Simulation summary

La$_{3}$NiBi (Pnma) was studied in r²SCAN+rVV10, where its Bi quadrupolar coupling constant C$_{Q}$ (absolute value) equals 91.6 MHz and its highest NQR transition frequency for Bi equals 14.5 MHz. NiPt$_{6}$Ga (P4/mmm) was studied in r²SCAN, where its Ga quadrupolar coupling constant C$_{Q}$ (absolute value) equals 2.21 MHz and its highest NQR transition frequency for Ga equals 1.24 MHz. IrAsS (Pmn21) was studied in r²SCAN, where its S quadrupolar coupling constant C$_{Q}$ (absolute value) equals 10.5 MHz and its highest NQR transition frequency for S equals 5.74 MHz. ScMgPd$_{4}$In$_{2}$ (R$\bar{3}$m) was studied in r²SCAN, where its Mg quadrupolar coupling constant C$_{Q}$ (absolute value) equals 0.934 MHz, its highest NQR transition frequency for Mg equals 0.280 MHz, its electric field gradient V$_{zz}$ at In equals 0.61 ×10²¹ V/m², its EFG asymmetry (In) equals 0.00, its In quadrupolar coupling constant C$_{Q}$ (absolute value) equals 11.4 MHz and its highest NQR transition frequency for In equals 1.89 MHz. SrCaAuSi$_{3}$ (Fmmm) was studied in r²SCAN, where its Ca quadrupolar coupling constant C$_{Q}$ (absolute value) equals 0.410 MHz and its highest NQR transition frequency for Ca equals 0.085 MHz. KCrUO$_{6}$(NO$_{3}$) (P2$_{1}$/c) was studied in r²SCAN, where its Cr quadrupolar coupling constant C$_{Q}$ (absolute value) equals 4.16 MHz, its highest NQR transition frequency for Cr equals 2.39 MHz, its electric field gradient V$_{zz}$ at U equals 98.6 ×10²¹ V/m², its EFG asymmetry (U) equals 0.15, its electric field gradient V$_{zz}$ at N equals 0.64 ×10²¹ V/m² and its EFG asymmetry (N) equals 0.21. RbLa(SO$_{4}$)$_{2}$ (P2/c) was studied in r²SCAN, where its La quadrupolar coupling constant C$_{Q}$ (absolute value) equals 34.2 MHz, its highest NQR transition frequency for La equals 6.95 MHz, its electric field gradient V$_{zz}$ at S equals -3.00 ×10²¹ V/m², its EFG asymmetry (S) equals 0.94, its S quadrupolar coupling constant C$_{Q}$ (absolute value) equals 5.04 MHz and its highest NQR transition frequency for S equals 2.87 MHz. Ca$_{2}$Pd$_{4}$ZnGe$_{3}$ (P$\bar{4}$m2) was studied in r²SCAN, where its Zn quadrupolar coupling constant C$_{Q}$ (absolute value) equals 5.48 MHz and its highest NQR transition frequency for Zn equals 1.64 MHz. Within r²SCAN, MgPaUO$_{6}$ (P$\bar{3}$1c) is found to have an O quadrupolar coupling constant C$_{Q}$ (absolute value) of 1.24 MHz and a highest NQR transition frequency for O of 0.353 MHz. Within r²SCAN, Bi$_{2}$CuTaO$_{6}$ (P2$_{1}$/c) is found to have a Cu quadrupolar coupling constant C$_{Q}$ (absolute value) of 63.4 MHz, a highest NQR transition frequency for Cu of 32.4 MHz, an electric field gradient V$_{zz}$ at Ta of 10.6 ×10²¹ V/m², an EFG asymmetry (Ta) of 0.91, a Ta quadrupolar coupling constant C$_{Q}$ (absolute value) of 816 MHz and a highest NQR transition frequency for Ta of 159 MHz. SrPd$_{2}$Ag$_{4}$ (I4/mmm) was studied in r²SCAN, where its Pd quadrupolar coupling constant C$_{Q}$ (absolute value) equals 58.4 MHz, its highest NQR transition frequency for Pd equals 17.5 MHz, its electric field gradient V$_{zz}$ at Ag equals 9.89 ×10²¹ V/m² and its EFG asymmetry (Ag) equals 0.98. Within r²SCAN, MgCu$_{2}$Zn$_{2}$ (R$\bar{3}$m) is found to have a Cu quadrupolar coupling constant C$_{Q}$ (absolute value) of 7.68 MHz, a highest NQR transition frequency for Cu of 3.84 MHz, an electric field gradient V$_{zz}$ at Zn of 0.79 ×10²¹ V/m², an EFG asymmetry (Zn) of 0.00, a Zn quadrupolar coupling constant C$_{Q}$ (absolute value) of 2.32 MHz and a highest NQR transition frequency for Zn of 0.696 MHz. Mg(HF$_{2}$)$_{2}$ (Fddd) was studied in r²SCAN, where its H quadrupolar coupling constant C$_{Q}$ (absolute value) equals 0.057 MHz, its highest NQR transition frequency for H equals 0.043 MHz, its electric field gradient V$_{zz}$ at F equals 10.9 ×10²¹ V/m² and its EFG asymmetry (F) equals 0.61. Ba$_{3}$AsN (Pnma) was studied in r²SCAN+rVV10, where its N quadrupolar coupling constant C$_{Q}$ (absolute value) equals 0.215 MHz and its highest NQR transition frequency for N equals 0.177 MHz. Ba2Au4Sn3Ge (P-4m2) was studied in r²SCAN, where its Ge quadrupolar coupling constant C$_{Q}$ (absolute value) equals 38.9 MHz and its highest NQR transition frequency for Ge equals 6.48 MHz. CsReCl2F6 (P21/c) was studied in r²SCAN, where its Re quadrupolar coupling constant C$_{Q}$ (absolute value) equals 1429 MHz, its highest NQR transition frequency for Re equals 422 MHz, its electric field gradient V$_{zz}$ at Cl equals 55.5 ×10²¹ V/m², its EFG asymmetry (Cl) equals 0.04, its Cl quadrupolar coupling constant C$_{Q}$ (absolute value) equals 110 MHz and its highest NQR transition frequency for Cl equals 54.9 MHz. Within r²SCAN+rVV10, C$_{10}$H$_{20}$N$_{2}$NiS$_{4}$ (P2$_{1}$/c) is found to have a Ni quadrupolar coupling constant C$_{Q}$ (absolute value) of 64.2 MHz and a highest NQR transition frequency for Ni of 32.2 MHz. Ca$_{2}$Pd$_{3}$CuSn$_{4}$ (P$\bar{4}$m2) was studied in r²SCAN, where its Cu quadrupolar coupling constant C$_{Q}$ (absolute value) equals 3.63 MHz and its highest NQR transition frequency for Cu equals 1.82 MHz. CaMg$_{14}$VO$_{16}$ (Pmmm) was studied in r²SCAN+U, where its V quadrupolar coupling constant C$_{Q}$ (absolute value) equals 5.08 MHz and its highest NQR transition frequency for V equals 1.08 MHz. Cu$_{4}$Zn$_{3}$Ga (P4/mmm) was studied in r²SCAN, where its Ga quadrupolar coupling constant C$_{Q}$ (absolute value) equals 0.486 MHz and its highest NQR transition frequency for Ga equals 0.243 MHz. Within r²SCAN, Sr$_{2}$Pd$_{6}$SnB (R$\bar{3}$m) is found to have a Pd quadrupolar coupling constant C$_{Q}$ (absolute value) of 89.0 MHz, a highest NQR transition frequency for Pd of 25.5 MHz, an electric field gradient V$_{zz}$ at Sn of -22.8 ×10²¹ V/m², an EFG asymmetry (Sn) of 0.00, an electric field gradient V$_{zz}$ at B of 0.09 ×10²¹ V/m² and an EFG asymmetry (B) of 0.00.